At the r2SCAN level, Zr₅Cu₃ (P4/mmm, tetragonal) shows a B0 of 116 GPa.

At the r2SCAN level, ThRh₄B₄ (P4₂/nmc, tetragonal) shows a B0 of 249 GPa.

According to PET-OMat-S (machine-learned potential), Hf₂FePdSb₂ (I4̄2d, tetragonal) has a B0 of 135 GPa.

According to r2SCAN, LaZn₂ (Imma, orthorhombic) has a B0 of 51 GPa.

According to r2SCAN, YPd₅As (P4/mmm, tetragonal) has a B0 of 145 GPa.

According to r2SCAN, Cs₂Ti(IO₃)₆ (R3̄, rhombohedral) has a B0 of 26 GPa.

According to r2SCAN, Y₆Ga₂O (P2₁/c, monoclinic) has a B0 of 64 GPa.

According to r2SCAN, L21 Cu₂ZrAl has a B0 of 141 GPa.

According to PBEsol, Fr3CuAg2Bi2 (C2/m) has a B0 of 17 GPa.

According to PBEsol, AlGa₃SnAs₂Se (Cm, monoclinic) has a B0 of 57 GPa.

According to r2SCAN, Sc₂CoCu₂ (I4/mmm, tetragonal) has a B0 of 107 GPa.

According to r²SCAN+U, NaCoF₃ (Pnma, orthorhombic) has a B0 of 76 GPa.

According to r²SCAN+rVV10, Na2InAlSn4 (Cc) has a B0 of 41 GPa.

At the r²SCAN+rVV10 level, Ag₂MnSiSe₄ (I4̄2m, tetragonal) shows a B0 of 58 GPa.

At the HSE06 level, strontium metaniobate (SrNb₂O₆) (C2/m, monoclinic) shows a B0 of 97 GPa.

According to PET-OMAD-S (machine-learned potential), La3Pt4Zn2Cd2 (Imm2) has a B0 of 91 GPa.

According to r²SCAN+D4, Y₃ZnC₃ (P4/mmm, tetragonal) has a B0 of 114 GPa.

At the r2SCAN level, OsTe2 (Pnnm) shows a B0 of 130 GPa.

At the r2SCAN level, Mn₄InSnC₂ (P6̄m2, hexagonal) shows a B0 of 110 GPa.

According to r²SCAN+rVV10, Mg₃MnSe₄ (P4̄3m, cubic) has a B0 of 52 GPa.

At the r²SCAN+rVV10 level, Sr2VN3 (C2/c) shows a B0 of 88 GPa.

Experimentally, NdB6 (Pm-3m) has a bulk modulus of 205 GPa (200 K, from elastic constants). At the optB86b-vdW level, neodymium hexaboride (NdB₆) (Pm3̄m, cubic) shows a B0 of 177 GPa.

At the r2SCAN level, MgZn₂Sb₂ (P3̄m1, trigonal) shows a B0 of 53 GPa.

At the PBEsol level, BaSc₂AgZn (I4mm, tetragonal) shows a B0 of 46 GPa.

According to rVV10, CaZnAsCl (R3̄m, rhombohedral) has a B0 of 36 GPa.

According to r2SCAN, Mn₂Fe₃Ga₃ (Pmmm, orthorhombic) has a B0 of 114 GPa.

According to r2SCAN, La₂Mg₄CoRh (Amm2, orthorhombic) has a B0 of 51 GPa.

According to r2SCAN, YHf₃N (Pmn2₁, orthorhombic) has a B0 of 102 GPa.

At the r²SCAN+rVV10 level, CaSn2S4 (Pnma) shows a B0 of 43 GPa.

According to r2SCAN, ordered Hf₀.₂Ti₀.₈N (I4/mmm, tetragonal) has a B0 of 284 GPa.

According to r²SCAN+rVV10, BaInAlSe₄ (P4/nbm, tetragonal) has a B0 of 31 GPa.

At the r2SCAN level, Ca2Pt3Si (R-3m) shows a B0 of 136 GPa.